When orthorhombic BaMgCdGa2 in F222 is calculated with PET-OMat-S (machine-learned potential), the cell volume is 1559 Å³ and the number of formula units Z is 12. When hexagonal BaAuAs in P63/mmc is calculated with r²SCAN, the unit cell volume (6 atoms) is 165.4 Å³. We ran r²SCAN on LiNaBi2Te4 in Cmmm and found that its cell volume is 493.1 Å³ and its number of formula units Z is 2. We ran optB88-vdW on rhombohedral CuGaTe2 (copper gallium telluride) in R3m and found that its unit cell volume (hexagonal axes) is 300.1 Å³, its number of formula units Z is 3 and its volume per atom is 25.01 Å³. When monoclinic ordered Mg0.5Zn0.5Se0.75Te0.25 in Cm is calculated with PBEsol+D3, the unit cell volume is 410.0 Å³ and the number of atoms in the cell is 16. When orthorhombic Ta2O5 (tantala) in Pmmn is calculated with MACE-MPA-0 (machine-learned potential) (remark: doubtful), the unit-cell volume (Z = 2) is 198.8 Å³. We ran r²SCAN on monoclinic Cu2Al2Te3Se in C2 and found that its cell volume is 413.9 Å³ and its number of formula units Z is 2. When trigonal MgIr2Sn2 in P-3m1 is calculated with r²SCAN, the volume of the unit cell (Z = 1) is 94.00 Å³. When tetragonal Ta5Re in P4/mmm is calculated with GGA-PBEsol, the cell volume V (6 atoms) is 102.2 Å³. We ran r²SCAN on orthorhombic LiSc2O3 in Cmmm and found that its cell volume is 244.1 Å³ and its number of formula units Z is 4. When monoclinic La4Ir2Cu in C2/m is calculated with r²SCAN, the cell volume V (14 atoms) is 405.9 Å³. When triclinic ordered Hg0.25Mg0.125Zn0.625S0.5Te0.5 in P1 is calculated with MACE-MPA-0+D3(BJ) (machine-learned potential), the volume of the conventional unit cell is 408.5 Å³, the number of atoms in the cell is 16 and the volume per atom is 25.53 Å³. When hexagonal ScRhGe in P-62m is calculated with r²SCAN, the unit cell volume is 147.6 Å³, the number of formula units Z is 3 and the volume per atom is 16.40 Å³. When tetragonal Sc4Au4Cu3Ag in I4mm is calculated with r²SCAN, the cell volume V (Z = 2) is 410.1 Å³. When CaSiO3 in Cmcm is calculated with GGA-PBEsol, the volume of the unit cell (20 atoms) is 186.4 Å³. When orthorhombic V2Nb2CN3 in Amm2 is calculated with r²SCAN, the unit cell volume is 158.0 Å³ and the number of atoms in the cell is 16. When V4AlGeC2 in P-6m2 is calculated with r²SCAN, the volume of the conventional unit cell is 94.24 Å³, the number of formula units Z is 1 and the volume per atom is 11.78 Å³. When trigonal TiPt3Se6Te2 in P3m1 is calculated with SCAN+rVV10, the cell volume V is 270.0 Å³ and the number of atoms in the cell is 12. When orthorhombic Ga4PNSb2 in Pmm2 is calculated with HSE, the cell volume V (8 atoms) is 172.7 Å³ and the volume per atom is 21.58 Å³. We ran revPBE on double perovskite Ba2CoWO6 and found that its volume of the conventional unit cell (40 atoms) is 556.0 Å³. We ran r²SCAN on cubic Nd2MnGa6 in Fm-3m and found that its cell volume is 700.9 Å³ and its number of formula units Z is 4. When tetragonal HgGa2Se4 (mercury gallium selenide) in P-42m is calculated with r²SCAN, the unit cell volume (7 atoms) is 183.1 Å³. We ran SevenNet-l3i5 (machine-learned potential) on trigonal Sc6AsN5 in P31m and found that its volume of the conventional unit cell is 192.1 Å³ and its number of formula units Z is 1. When cubic Al3Pt in Pm-3n is calculated with LDA, the cell volume (8 atoms) is 117.7 Å³.